Simulation summary

Q: What does DFT-PBEsol give for trigonal Zn4S3Se (P3m1, no. 156)?
A: The cell volume is 319.6 Å³, the number of formula units Z is 2 and the volume per atom is 19.97 Å³.

Q: What does DFT-HSE06 give for monoclinic RbCuO2 (P21/m, no. 11)?
A: The cell volume is 157.5 Å³ and the number of atoms in the cell is 8.

Q: What does SevenNet-0 (machine-learned potential) give for tetragonal NbCo3Si2 (P4/mmm, no. 123)?
A: The cell volume (6 atoms) is 72.52 Å³.

Task: estimate the PET-OMAD-S (machine-learned potential) result for hexagonal Sc3ZnAl3Ge2 (P-62m, no. 189).
Answer: cell volume 155.5 Å³, number of formula units Z 1 and volume per atom 17.28 Å³

Task: estimate the TM result for TaNbAs2P2 (P-1).
Answer: cell volume 201.2 Å³ and number of formula units Z 2

Q: What does DFT-HSE06 give for tetragonal Rb2GaF5 (P4/mmm, no. 123)?
A: The cell volume is 155.2 Å³ and the number of formula units Z is 1.

Task: estimate the HISS result for orthorhombic SrPd3B (Imma, no. 74).
Answer: cell volume (Z = 4) 364.6 Å³ and volume per atom 18.23 Å³

Task: estimate the DFT-r2SCAN result for tetragonal Cu3Pt (I4/mmm, no. 139).
Answer: cell volume (8 atoms) 100.2 Å³

Task: estimate the PET-OMat-S (machine-learned potential) result for tetragonal RuNiCuAl3 (P4mm, no. 99).
Answer: cell volume (Z = 1) 77.94 Å³

Q: What does PET-MAD-S 1.6 (machine-learned potential) give for Be2CdSe2Te (Cmc21)?
A: The cell volume is 529.4 Å³, the number of formula units Z is 4 and the volume per atom is 22.06 Å³.

Task: estimate the MACE-MPA-0 (machine-learned potential) result for rhombohedral InAg3O2 (R-3m, no. 166).
Answer: cell volume (hexagonal axes, Z = 3) 353.2 Å³

Task: estimate the DFT-PBEsol result for BaPtSn (P-6m2).
Answer: cell volume 86.88 Å³, number of formula units Z 1 and volume per atom 28.96 Å³

Q: What does DFT-r2SCAN give for rhombohedral SrIrBe2 (R-3m, no. 166)?
A: The cell volume (hexagonal axes, 12 atoms) is 214.1 Å³.

Q: What does DFT-r2SCAN give for cubic AlVO4 (Fd-3m, no. 227)?
A: The cell volume (48 atoms) is 525.2 Å³.

Task: estimate the DFT-PBEsol result for monoclinic ZnSnSb2 (Cm, no. 8) (remark: doubtful: it relaxed to a cell whose proportions differ from the given one's by over 8%).
Answer: cell volume (8 atoms) 247.0 Å³ and volume per atom 30.87 Å³

Q: What does DFT-PBEsol give for trigonal MgCd2F6 (P-31m, no. 162)?
A: The cell volume (9 atoms) is 118.6 Å³ and the volume per atom is 13.17 Å³.